First-principles data

Within PBEsol, ordered Sc0.8Al0.2N (I4/mmm) is found to have a unit-cell volume of 214.2 Å³ and a number of atoms in the cell of 20.
Within PET-OMAD-S (machine-learned potential), MgZnS2 (P-4m2) is found to have a conventional cell volume of 83.38 Å³, a number of formula units Z of 1 and a volume per atom of 20.84 Å³.
Sc2S (P-3m1) was studied in TM, where its unit cell volume (Z = 1) equals 61.42 Å³.
CuGeF6 (R-3) was studied in r²SCAN, where its conventional cell volume (hexagonal axes, 24 atoms) equals 279.2 Å³.
Within r²SCAN, Fe2Co5Al (Pbam) is found to have a cell volume V of 182.1 Å³, a number of formula units Z of 2 and a volume per atom of 11.38 Å³.
ScPtNiGa (P-6m2) was studied in r²SCAN, where its unit-cell volume (Z = 2) equals 125.8 Å³.
Nd3Ni13B2 (P6/mmm) was studied in B3LYP, where its unit-cell volume equals 247.0 Å³ and its number of atoms in the cell equals 18.
ZrMgSi (P-6m2) was studied in LDA, where its unit-cell volume equals 52.64 Å³, its number of formula units Z equals 1 and its volume per atom equals 17.55 Å³.
Within PET-OMAD-S (machine-learned potential), GeBiSbSe4 (I-4m2) is found to have a volume of the unit cell (Z = 2) of 362.5 Å³.
K3RbNi2O4 (Amm2) was studied in PBE, where its unit cell volume equals 430.1 Å³ and its number of formula units Z equals 2.
Sr2PdGe2 (C2/m) was studied in r²SCAN, where its volume of the unit cell equals 518.0 Å³, its number of formula units Z equals 4 and its volume per atom equals 25.90 Å³.
TaIr2Al5 (I4/mmm) was studied in HSE06, where its unit cell volume equals 236.8 Å³ and its number of atoms in the cell equals 16.
Within r²SCAN, Sr7ZnIr16O48 (Cm) is found to have a cell volume V (144 atoms) of 1999 Å³.
Within r²SCAN, Sn4GaS8 (F-43m) is found to have a cell volume V (Z = 4) of 1231 Å³.
Within r²SCAN, Au3PSe4 (I-42m) is found to have a unit cell volume of 392.5 Å³ and a number of atoms in the cell of 16.
rock-salt YO was studied in PET-OMat-S (machine-learned potential), where its cell volume (8 atoms) equals 111.4 Å³.
Within MACE-MPA-0 (machine-learned potential), TlIn2P3 (P3m1) is found to have a cell volume V (6 atoms) of 162.7 Å³ and a volume per atom of 27.11 Å³.
Y2AgZn3Al4 (P-4m2) was studied in r²SCAN, where its volume of the conventional unit cell (10 atoms) equals 186.2 Å³ and its volume per atom equals 18.62 Å³.
CdZnS2 (I-42d) was studied in PET-OMat-S (machine-learned potential), where its volume of the conventional unit cell equals 367.5 Å³ and its number of formula units Z equals 4.
ordered In0.5Ga0.5As0.25Sb0.75 (P-4m2) was studied in PBEsol, where its volume of the conventional unit cell equals 239.5 Å³ and its number of atoms in the cell equals 8.
Within HISS, LiZn2GaAl (I-4m2) is found to have a volume of the unit cell (Z = 2) of 177.2 Å³.
Within HSE06, CSi9 (R3m) is found to have a cell volume V (hexagonal axes) of 543.4 Å³ and a number of atoms in the cell of 30.
Within PET-MAD-S 1.6 (machine-learned potential), rutile MgF2 (P4_2/mnm) is found to have a conventional cell volume (Z = 2) of 64.79 Å³ and a volume per atom of 10.80 Å³.
BaAu2SiSe4 (I222) was studied in r2SCAN+rVV10, where its unit cell volume equals 431.4 Å³ and its number of atoms in the cell equals 16.
Ru6SiSb (P4/mmm) was studied in r²SCAN (remark: doubtful: it relaxed to a cell whose proportions differ from the given one's by over 8%), where its cell volume V equals 115.8 Å³, its number of formula units Z equals 1 and its volume per atom equals 14.48 Å³.
Au (Fm-3m) was studied in revTPSS, where its unit-cell volume equals 68.00 Å³ and its number of atoms in the cell equals 4.
Be2Hg4TeSe5 (Cm) was studied in r²SCAN, where its unit cell volume equals 612.9 Å³ and its number of formula units Z equals 2.
PdSnF6 (R-3) was studied in r²SCAN, where its cell volume V (hexagonal axes) equals 337.9 Å³, its number of atoms in the cell equals 24 and its volume per atom equals 14.08 Å³.
Within PBEsol, Nb3O2N (P4/mmm) is found to have a conventional cell volume (6 atoms) of 73.89 Å³.
SrPtPoO6 (P312) was studied in r2SCAN+D3(BJ), where its conventional cell volume (9 atoms) equals 133.3 Å³.
PdPtSbSn (P3m1) was studied in PBEsol, where its cell volume V equals 80.36 Å³ and its number of atoms in the cell equals 4.
BaLa3PS4 (Cmc21) was studied in PBE, where its unit cell volume equals 1056 Å³ and its number of atoms in the cell equals 36.